DFT results

We ran r2SCAN+D4 on C<sub>8</sub>H<sub>6</sub>Te<sub>2</sub> (P2<sub>1</sub>/c, #14) and found that its cell volume V (Z = 2) is 434.0 Å³. We ran r2SCAN+rVV10 on Na<sub>2</sub>Se<sub>3</sub> (Cmc2<sub>1</sub>, #36) and found that its unit cell volume is 479.4 Å³ and its number of formula units Z is 4. We ran DFT-PBEsol on BaPt<sub>2</sub>Zn<sub>2</sub> (I4/mmm, #139) and found that its cell volume V (Z = 2) is 203.3 Å³ and its volume per atom is 20.33 Å³. When Nb<sub>4</sub>Rh<sub>4</sub>Ga<sub>2</sub>BiSb (I-4, #82) is calculated with DFT-HSE06, the cell volume V (Z = 2) is 446.2 Å³. We ran r2SCAN+U on Li<sub>4</sub>Cr<sub>3</sub>Ti<sub>3</sub>Sn<sub>2</sub>O<sub>16</sub> (Cm, #8) and found that its conventional cell volume is 583.0 Å³ and its number of atoms in the cell is 56. We ran DFT-r2SCAN on Cu<sub>2</sub>NiSn (P4/mmm, #123) and found that its unit-cell volume is 53.76 Å³, its number of atoms in the cell is 4 and its volume per atom is 13.44 Å³. We ran DFT (LDA) on NiTe<sub>2</sub> (Pa-3, #205) and found that its volume of the conventional unit cell (Z = 4) is 250.8 Å³ and its volume per atom is 20.90 Å³. We ran DFT-PBE on Fe2PI (P-6m2) and found that its unit cell volume is 69.93 Å³, its number of atoms in the cell is 4 and its volume per atom is 17.48 Å³. When CaWO4 (P2/c) is calculated with vdW-DF-cx, the volume of the conventional unit cell is 151.1 Å³ and the number of formula units Z is 2. We ran r2SCANh on RhGa3 (P42/mnm) and found that its conventional cell volume is 273.6 Å³, its number of formula units Z is 4 and its volume per atom is 17.10 Å³. When Mn<sub>6</sub>GaGe (I-4m2, #119) is calculated with DFT-r2SCAN, the volume of the conventional unit cell is 222.1 Å³, the number of atoms in the cell is 16 and the volume per atom is 13.88 Å³. When W<sub>3</sub>Mo (P4<sub>2</sub>/mmc, #131) is calculated with DFT-r2SCAN, the unit cell volume is 128.6 Å³ and the number of formula units Z is 2. When LaGa<sub>2</sub>Ge<sub>2</sub> (I4/mmm, #139) is calculated with DFT-PBE, the volume of the conventional unit cell is 219.8 Å³ and the number of formula units Z is 2. We ran DFT-r2SCAN on CuAu2Zn8 (C2/m) and found that its volume of the unit cell is 332.4 Å³, its number of formula units Z is 2 and its volume per atom is 15.11 Å³. When La<sub>2</sub>Ir<sub>2</sub>Ni (C2/m, #12) is calculated with HSE03, the unit-cell volume is 208.7 Å³ and the number of atoms in the cell is 10. When MnAl6 (Cmcm) is calculated with DFT (LDA), the unit cell volume (28 atoms) is 409.6 Å³ and the volume per atom is 14.63 Å³. When AgCuTlInSe<sub>4</sub> (I-4, #82) is calculated with DFT-HSE06, the unit cell volume is 430.4 Å³ and the number of atoms in the cell is 16. When Hg<sub>3</sub>SSe<sub>2</sub> (Cmc2<sub>1</sub>, #36) is calculated with Stillinger-Weber (force field), the conventional cell volume (Z = 4) is 650.2 Å³. We ran r2SCAN+rVV10 on NbCl<sub>5</sub> (I4/m, #87) and found that its volume of the conventional unit cell (12 atoms) is 309.5 Å³. We ran r2SCAN+rVV10 on LuSc2Co3C6 (C2) and found that its unit-cell volume is 255.2 Å³ and its number of formula units Z is 2. When CH<sub>4</sub>As<sub>2</sub>Te (P2<sub>1</sub>/c, #14) is calculated with r2SCAN+D3(BJ), the unit cell volume is 620.6 Å³ and the number of formula units Z is 4. When BaTiO<sub>3</sub> (R-3, #148) is calculated with r2SCAN+SOC, the unit-cell volume (hexagonal axes) is 431.6 Å³, the number of atoms in the cell is 30 and the volume per atom is 14.39 Å³. We ran DFT-r2SCAN on Rb<sub>3</sub>RhO<sub>3</sub> (Cmcm, #63) and found that its cell volume V is 617.4 Å³, its number of formula units Z is 4 and its volume per atom is 22.05 Å³. We ran DFT-PBEsol on fcc Cu and found that its cell volume V (4 atoms) is 45.28 Å³. When CoCu (Pm-3m, #221) is calculated with DFT (LDA), the cell volume (Z = 1) is 21.08 Å³. When CaAu5Si2 (Immm) is calculated with DFT-r2SCAN, the unit cell volume is 304.5 Å³ and the number of atoms in the cell is 16. We ran DFT-PBE on La<sub>3</sub>Cu<sub>3</sub>Sb<sub>4</sub> (I-43d, #220) and found that its unit cell volume (Z = 4) is 972.8 Å³ and its volume per atom is 24.32 Å³. We ran SevenNet-l3i5 (machine-learned potential) on ordered SrSe<sub>0.5</sub>Te<sub>0.5</sub> (P4/mmm, #123) and found that its unit-cell volume (4 atoms) is 138.9 Å³. When InAlP2 (P3m1) is calculated with SCAN, the conventional cell volume is 91.27 Å³ and the number of formula units Z is 1. When Ta<sub>2</sub>NbMo<sub>3</sub> (P4/mmm, #123) is calculated with DFT-HSE06, the volume of the unit cell is 98.86 Å³ and the number of formula units Z is 1. We ran PBE+U on CaAgFeF<sub>6</sub> (P-31c, #163) and found that its unit cell volume (18 atoms) is 268.7 Å³. We ran DFT-PBE on CoNi<sub>3</sub>Ge<sub>2</sub>Si<sub>2</sub> (Pm, #6) and found that its cell volume V (Z = 1) is 103.4 Å³ and its volume per atom is 12.92 Å³.